First-principles data

* HfZrFeRh in F-43m: r2SCAN meta-GGA unscreened plasma energy of free electrons 4.66 eV, lowest plasmon 12.83 eV, sunlight absorbed by an opaque piece 43 %, daylight through a 10 nm film 23 %, mean interband ε2 from 800 to 2500 nm 31
* Pd6AuSn in C2/m: r2SCAN meta-GGA unscreened plasma energy of free electrons 5.15 eV, least unscreened plasma energy over polarisations 5.03 eV, plasmonic quality −ε1/ε2 at 633 nm 0.43, sunlight absorbed by an opaque piece 35 %, daylight through a 10 nm film 25 %, width of hyperbolic range 0.00 eV
* Sc4NiRh3 in P4/mmm: r2SCAN meta-GGA unscreened plasma energy of free electrons 4.52 eV, least unscreened plasma energy over polarisations 3.96 eV, lowest plasmon 11.34 eV, plasmonic quality −ε1/ε2 at 633 nm 0.53, sunlight absorbed by an opaque piece 41 %, daylight through a 10 nm film 48 %
* V4Mo3Pd in P4/mmm: r2SCAN meta-GGA unscreened plasma energy of free electrons 3.78 eV, least unscreened plasma energy over polarisations 3.63 eV, lowest plasmon 10.84 eV, plasmonic quality −ε1/ε2 at 633 nm 0.32, sunlight absorbed by an opaque piece 31 %, daylight through a 10 nm film 13 %
* Sr2CuGeSi2 in Fmmm: r2SCAN meta-GGA unscreened plasma energy of free electrons 1.75 eV, least unscreened plasma energy over polarisations 1.31 eV, lowest plasmon 13.11 eV, sunlight absorbed by an opaque piece 59 %, daylight through a 10 nm film 28 %, width of hyperbolic range 0.00 eV
* ZnGaAl2 in P4/mmm: r2SCAN meta-GGA unscreened plasma energy of free electrons 11.86 eV, least unscreened plasma energy over polarisations 11.73 eV, lowest plasmon 14.96 eV, plasmonic quality −ε1/ε2 at 633 nm 1.8, sunlight absorbed by an opaque piece 10 %, daylight through a 10 nm film 7 %
* LaScCu2 in P4/mmm: r2SCAN meta-GGA unscreened plasma energy of free electrons 4.89 eV, least unscreened plasma energy over polarisations 4.23 eV, lowest plasmon 11.92 eV, plasmonic quality −ε1/ε2 at 633 nm 0.17, sunlight absorbed by an opaque piece 39 %, daylight through a 10 nm film 33 %
* TiMo4 in R-3m: r2SCAN meta-GGA unscreened plasma energy of free electrons 5.78 eV, least unscreened plasma energy over polarisations 4.95 eV, lowest plasmon 11.14 eV, plasmonic quality −ε1/ε2 at 633 nm 0.04, sunlight absorbed by an opaque piece 34 %, daylight through a 10 nm film 14 %